DFT results

1. MgBe4Se5 (P21): r2SCAN+rVV10 total magnetic moment 0.00 μB per formula unit
2. ReNiSr2O6 (Fm-3m, #225): r²SCAN (remark: another spin order may be lower) total magnetic moment 3.0 μB per formula unit
3. ZrCo2P2 (I4/mmm): HSE06 (remark: other calculations of this phase find no net moment) total magnetic moment 1.6 μB per formula unit
4. FeAg (P4/mmm): GGA-PBEsol total magnetic moment 2.83 μB per formula unit
5. NiIrDy2 (Fm-3m, #225): GGA-PBEsol (remark: another spin order may be lower) total magnetic moment 9.63 μB per formula unit
6. Al2BaGe (C2/m, #12): r²SCAN total magnetic moment 0.00 μB per formula unit
7. manganese aluminum boride MAB phase: LDA (remark: other calculations of this phase find no net moment) total magnetic moment 0.70 μB per formula unit
8. MoBr3 (Pm-3m): LDA (remark: not the ground state; doubtful) total magnetic moment 0.00 μB per formula unit
9. InBrF2 (C2221, #20): r²SCAN total magnetic moment 0.00 μB per formula unit
10. Ni3Li2F8 (C2/m, #12): r2SCAN+U total magnetic moment 6.00 μB per formula unit
11. Zn2Al2O5 (I212121): r²SCAN total magnetic moment 0.00 μB per formula unit
12. TiScC (F-43m, #216): GGA-PBEsol total magnetic moment 0.00 μB per formula unit